Task: estimate the PET-OMat-S (machine-learned potential) result for HgPbSe2 [Pmc21].
Answer: lowest ω$_{opt}$(Γ) (< 0 if imaginary) 14.10 cm⁻¹

Q: What does rVV10 give for ordered MoS$_{0.5}$Te$_{1.5}$ [P$\bar{3}$m1] ((0001)-plane biaxial strain: -2%)?
A: The lowest ω$_{opt}$(Γ) (< 0 if imaginary) is 14.82 cm⁻¹.

Q: What does PET-MAD-S 1.6+D3(BJ) (machine-learned potential) give for Na2TiF6 [P-31m]?
A: The lowest ω$_{opt}$(Γ) (< 0 if imaginary) is 13.62 cm⁻¹.

Task: estimate the DFT-r2SCAN result for ordered Cs$_{0.5}$K$_{0.5}$MgSb$_{0.25}$As$_{0.75}$ [I4mm].
Answer: lowest ω$_{opt}$(Γ) (< 0 if imaginary) 49.86 cm⁻¹

Task: estimate the DFT (LDA) result for PbGe$_{7}$ [I$\bar{4}$2m].
Answer: lowest ω$_{opt}$(Γ) (< 0 if imaginary) 60.11 cm⁻¹

Q: What does PET-OMat-S (machine-learned potential) give for Li$_{2}$AuH$_{5}$ [I4mm]?
A: The lowest ω$_{opt}$(Γ) (< 0 if imaginary) is -123.5 cm⁻¹.

Q: What does DFT-r2SCAN give for 4H hexagonal Ag (+2.4% uniaxial strain parallel to [11$\bar{2}$0])?
A: The lowest ω$_{opt}$(Γ) (< 0 if imaginary) is 48.30 cm⁻¹.

Task: estimate the DFT-PBEsol result for AlBNAs [Pmm2] (on the lattice of AlBNP).
Answer: lowest ω$_{opt}$(Γ) (< 0 if imaginary) 197.8 cm⁻¹

Task: estimate the MACE-MPA-0 (machine-learned potential) result for MgHf3P4 [Pm-3m].
Answer: lowest ω$_{opt}$(Γ) (< 0 if imaginary) 57.88 cm⁻¹

Q: What does DFT-PBEsol give for NaRuPb$_{2}$O$_{6}$ [R3]?
A: The lowest ω$_{opt}$(Γ) (< 0 if imaginary) is 77.76 cm⁻¹.

Task: estimate the MACE-MPA-0 (machine-learned potential) result for CsLiOsO$_{4}$ [I$\bar{4}$].
Answer: lowest ω$_{opt}$(Γ) (< 0 if imaginary) 64.66 cm⁻¹

Q: What does MACE-MPA-0 (machine-learned potential) give for ZnIr$_{2}$Ga [Fm$\bar{3}$m]?
A: The lowest ω$_{opt}$(Γ) (< 0 if imaginary) is 140.1 cm⁻¹.

Task: estimate the DFT-PBEsol result for Ti$_{3}$CrRu$_{4}$ [P4/mmm].
Answer: lowest ω$_{opt}$(Γ) (< 0 if imaginary) 87.80 cm⁻¹

Task: estimate the PET-OMAD-S (machine-learned potential) result for ordered Ge$_{0.875}$Si$_{0.125}$ [P$\bar{4}$m2] (+2% uniaxial strain parallel to [100]).
Answer: lowest ω$_{opt}$(Γ) (< 0 if imaginary) 68.29 cm⁻¹

Task: estimate the DFT-r2SCAN result for CrB$_{4}$ [Immm] ((001)-plane biaxial strain: +1.6%).
Answer: lowest ω$_{opt}$(Γ) (< 0 if imaginary) 344.5 cm⁻¹

Q: What does PET-OMat-S (machine-learned potential) give for CaYIr$_{4}$ [F$\bar{4}$3m]?
A: The lowest ω$_{opt}$(Γ) (< 0 if imaginary) is 57.48 cm⁻¹.

Q: What does DFT-PBEsol give for In$_{3}$Ga$_{3}$Sb$_{2}$P$_{4}$ [Cm] ((001)-plane biaxial strain: +1.6%)?
A: The lowest ω$_{opt}$(Γ) (< 0 if imaginary) is 32.34 cm⁻¹.

Task: estimate the Stillinger-Weber (force field) result for Zn8SeTe7 [P3m1] (-1% biaxial strain in the (10-10) plane).
Answer: lowest ω$_{opt}$(Γ) (< 0 if imaginary) 21.74 cm⁻¹

Task: estimate the DFT-PBEsol result for CrB-type ZrAl.
Answer: lowest ω$_{opt}$(Γ) (< 0 if imaginary) 126.9 cm⁻¹

Q: What does SevenNet-l3i5 (machine-learned potential) give for Ti$_{2}$CAs [P6$_{3}$/mmc] (remark: doubtful: it relaxed to a cell whose proportions differ from the given one's by over 8%)?
A: The lowest ω$_{opt}$(Γ) (< 0 if imaginary) is 90.00 cm⁻¹.

Q: What does PET-OMat-S (machine-learned potential) give for CaAuSb [P63mc]?
A: The lowest ω$_{opt}$(Γ) (< 0 if imaginary) is 40.25 cm⁻¹.

Task: estimate the DFT-HSE06 result for AgLiHgSiTe$_{4}$ [I$\bar{4}$].
Answer: lowest ω$_{opt}$(Γ) (< 0 if imaginary) 29.72 cm⁻¹

Q: What does PET-OMat-S (machine-learned potential) give for NiCuBi$_{2}$ [P$\bar{3}$m1]?
A: The lowest ω$_{opt}$(Γ) (< 0 if imaginary) is 77.88 cm⁻¹.

Task: estimate the DFT-r2SCAN result for GeSiO4 [Cmmm] (+4.5% shear strain between [001] and [100]).
Answer: lowest ω$_{opt}$(Γ) (< 0 if imaginary) 193.4 cm⁻¹, lattice thermal conductivity (κ$_{xx}$ + κ$_{yy}$ + κ$_{zz}$)/3 at 300 K 52.26 W m-1 K-1 and lattice thermal conductivity (κ$_{xx}$ + κ$_{yy}$ + κ$_{zz}$)/3 at 300 K with one isotope per element 54.83 W m-1 K-1

Task: estimate the HISS result for CrB-type NiB (uniaxially strained by -4.5% along [010], zero transverse strain).
Answer: lowest ω$_{opt}$(Γ) (< 0 if imaginary) 231.1 cm⁻¹

Task: estimate the r2SCAN+D3(BJ) result for ordered ZrTaSe$_{0.75}$S$_{0.25}$ [I4mm] (lattice fixed to that of Ti$_{4}$Ta$_{4}$Se$_{3}$S).
Answer: lowest ω$_{opt}$(Γ) (< 0 if imaginary) 80.58 cm⁻¹

Q: What does DFT-r2SCAN give for MoPt$_{3}$ [R$\bar{3}$m]?
A: The lowest ω$_{opt}$(Γ) (< 0 if imaginary) is 49.28 cm⁻¹.

Task: estimate the PET-MAD-S 1.6 (machine-learned potential) result for ordered Si$_{0.5}$Ge$_{0.125}$Sn$_{0.375}$ [Cmm2] ((001)-plane biaxial strain: +4.5%).
Answer: lowest ω$_{opt}$(Γ) (< 0 if imaginary) 69.56 cm⁻¹

Task: estimate the DFT-r2SCAN result for ordered Mg$_{0.4}$Zn$_{0.6}$S$_{0.8}$Te$_{0.2}$ [R3m] ((0001)-plane biaxial strain: -1.5%).
Answer: lowest ω$_{opt}$(Γ) (< 0 if imaginary) 28.40 cm⁻¹

Task: estimate the DFT-r2SCAN result for PdNiP [P$\bar{6}$2m] (lattice fixed to that of PdNiAs).
Answer: lowest ω$_{opt}$(Γ) (< 0 if imaginary) 53.12 cm⁻¹

Task: estimate the rVV10 result for RhAlBr$_{6}$ [C2] (lattice fixed to that of RhAlCl$_{6}$).
Answer: lowest ω$_{opt}$(Γ) (< 0 if imaginary) 81.73 cm⁻¹

Task: estimate the DFT-PBEsol result for Ba4AsSe2I [P2/m].
Answer: lowest ω$_{opt}$(Γ) (< 0 if imaginary) 45.75 cm⁻¹